Computed values

* RaPdAs (space group P6_3/mmc): DFT (r2SCAN) volume of the unit cell (6 atoms) 166.0 Å³